Rh5Ga2Sb in Pbam was studied in r2SCAN, where its energy above the hull (EAH) equals 21 meV/atom, its cohesive energy per atom equals 4.91 eV per atom, its DOS at the Fermi level equals 0.70 per eV per atom, its band-structure Sommerfeld coefficient γ_band equals 13.28 mJ/(mol K²), its theoretical density equals 10.94 g/cc and its E_form (SOC) equals -0.479 eV per atom.
Within r²SCAN+rVV10, glassy Hf₀.₇Ga₀.₃O₁.₈₅ (remark: a learned potential made the glass) is found to have a vibrational entropy S_vib at 300 K of 2.43 k_B per atom and a zero-point vibrational energy of 68.3 meV/atom.
Within r2SCAN, LaCr₄Al₈ intermetallic in I4/mmm is found to have an energy above the hull (EAH) of 9 meV/atom, a cohesive energy per atom of 3.88 eV per atom, a DOS at the Fermi level of 0.27 per eV per atom, a band-structure Sommerfeld coefficient γ_band of 8.2 mJ/(mol K²) and a theoretical density of 4.27 g/cc.
Within r²SCAN+rVV10, the niobium tungsten selenide Nb₂WSe₆ in C2/m is found to have an energy above the hull (EAH) of 88 meV/atom, a cohesive energy per atom of 5.03 eV per atom, a DOS at the Fermi level of 0.30 per eV per atom, a band-structure Sommerfeld coefficient γ_band of 6.30 mJ/(mol K²), a theoretical density of 7.09 g/cc and an E_form (SOC) of -0.784 eV per atom.
MnPd₃Ga intermetallic in C2/c was studied in r2SCAN, where its energy above the hull (EAH) equals 54 meV/atom, its cohesive energy per atom equals 4.22 eV per atom, its DOS at the Fermi level equals 0.33 per eV per atom, its band-structure Sommerfeld coefficient γ_band equals 3.95 mJ/(mol K²) and its theoretical density equals 10.04 g/cc.
Within r2SCAN, YbTaO4 in P2/c is found to have a heat capacity Cv at 50 K of 19.8 J/(mol K), a heat capacity Cv at 100 K of 49.8 J/(mol K), a heat capacity Cv at 200 K of 91.2 J/(mol K), a heat capacity Cv at 298 K of 114.0 J/(mol K), a heat capacity Cv at 600 K of 138.0 J/(mol K) and a heat capacity Cv at 1000 K of 145.2 J/(mol K).
glassy Sn₀.₃₁Zn₀.₃Mg₀.₂₄Ga₀.₁₅O₁.₃₈₅ was studied in r²SCAN+rVV10 (remark: a learned potential made the glass), where its vibrational entropy S_vib at 300 K equals 2.39 k_B per atom and its zero-point vibrational energy equals 66.7 meV/atom.
SrFeCoSi2 in I-4m2 (+0.75% biaxial strain in the (001) plane) was studied in PBEsol+DMFT, where its electronic specific heat coefficient equals 9.205 mJ/(mol K²).
Within PBEsol+DMFT, the nickel gallium sulfide Ni₂GaS₃ in Cc is found to have an electronic specific heat coefficient of 21.630 mJ/(mol K²).
MnFe3Rh12 in P4/mmm was studied in r2SCAN, where its energy above the hull (EAH) equals 21 meV/atom, its cohesive energy per atom equals 5.29 eV per atom, its DOS at the Fermi level equals 0.90 per eV per atom, its band-structure Sommerfeld coefficient γ_band equals 33.9 mJ/(mol K²) and its theoretical density equals 11.15 g/cc.
the zinc beryllium oxide Zn₂BeO₃ in Imm2 was studied in r2SCAN, where its S_vib at 50 K equals 6.0 J/(mol K), its S_vib at 100 K equals 24.0 J/(mol K), its S_vib at 200 K equals 64.2 J/(mol K), its S_vib at 298 K equals 101.4 J/(mol K), its S_vib at 600 K equals 187.8 J/(mol K) and its S_vib at 1000 K equals 259.8 J/(mol K).
Fe₃Ni₄Ir intermetallic in C2/m was studied in r2SCAN, where its energy above the hull (EAH) equals 42 meV/atom, its cohesive energy per atom equals 5.07 eV per atom, its DOS at the Fermi level equals 0.53 per eV per atom, its band-structure Sommerfeld coefficient γ_band equals 10.08 mJ/(mol K²), its theoretical density equals 10.63 g/cc and its E_form (SOC) equals -0.107 eV per atom.
Within r2SCAN, CaPd5As2 in Immm is found to have an energy above the hull (EAH) of 33 meV/atom, a cohesive energy per atom of 4.15 eV per atom, a DOS at the Fermi level of 0.64 per eV per atom, a band-structure Sommerfeld coefficient γ_band of 12.08 mJ/(mol K²) and a theoretical density of 8.57 g/cc.
Within PBEsol+DMFT, the zirconium vanadium arsenide ZrVAs in I4/mmm is found to have an electronic specific heat coefficient of 5.958 mJ/(mol K²).
Within r²SCAN+rVV10, SrAt₂ (strontium astatide) in P3̄m1 is found to have a heat capacity Cv at 50 K of 53.7 J/(mol K), a heat capacity Cv at 100 K of 67.8 J/(mol K), a heat capacity Cv at 200 K of 72.9 J/(mol K), a heat capacity Cv at 298 K of 74.1 J/(mol K), a heat capacity Cv at 600 K of 74.7 J/(mol K) and a heat capacity Cv at 1000 K of 74.7 J/(mol K).
full-Heusler Rh₂HfAl was studied in r2SCAN, where its energy above the hull (EAH) equals 20 meV/atom, its cohesive energy per atom equals 6.28 eV per atom, its DOS at the Fermi level equals 0.71 per eV per atom, its band-structure Sommerfeld coefficient γ_band equals 6.72 mJ/(mol K²), its theoretical density equals 11.12 g/cc and its E_form (SOC) equals -1.078 eV per atom.
Within r2SCAN, ordered ScAs₀.₅P₀.₅ in P6₃/mmc is found to have an energy above the hull (EAH) of 37 meV/atom, a cohesive energy per atom of 5.18 eV per atom, a DOS at the Fermi level of 0.12 per eV per atom, a band-structure Sommerfeld coefficient γ_band of 0.58 mJ/(mol K²) and a theoretical density of 4.08 g/cc.
VMnCAs in P3̄m1 was studied in r2SCAN, where its energy above the hull (EAH) equals 192 meV/atom, its cohesive energy per atom equals 4.93 eV per atom, its DOS at the Fermi level equals 0.35 per eV per atom, its band-structure Sommerfeld coefficient γ_band equals 3.28 mJ/(mol K²) and its theoretical density equals 6.76 g/cc.
Within r²SCAN, quasi-harmonic to first order, at constant pressure, with the electrons' part, if any, the scandium aluminum oxide Sc₆Al₂O in Fm3̄m is found to have a r2SCAN-calculated heat capacity Cp at 300 K of 213.3 J/(mol K).
Ni8Al2P in Immm (+1.2% uniaxial strain along [100]) was studied in PBEsol+DMFT, where its electronic specific heat coefficient equals 20.80 mJ/(mol K²).
TaCo4Au in F-43m was studied in PBEsol+DMFT, where its electronic specific heat coefficient equals 45.894 mJ/(mol K²).
LaNi₃Zn₂ intermetallic in P6/mmm was studied in r2SCAN, where its energy above the hull (EAH) equals 0.0 meV/atom, its cohesive energy per atom equals 3.84 eV per atom, its DOS at the Fermi level equals 0.44 per eV per atom, its band-structure Sommerfeld coefficient γ_band equals 6.24 mJ/(mol K²) and its theoretical density equals 8.09 g/cc.
Within PBEsol+DMFT, TaRhCoZn in F-43m (+2.4% biaxial strain in the (110) plane) is found to have an electronic specific heat coefficient of 12.544 mJ/(mol K²).
Within r2SCAN, Cu2InF6 in Pnnm is found to have a heat capacity Cv at 50 K of 53.1 J/(mol K), a heat capacity Cv at 100 K of 112.5 J/(mol K), a heat capacity Cv at 200 K of 174.6 J/(mol K), a heat capacity Cv at 298 K of 198.0 J/(mol K), a heat capacity Cv at 600 K of 216.9 J/(mol K) and a heat capacity Cv at 1000 K of 221.4 J/(mol K).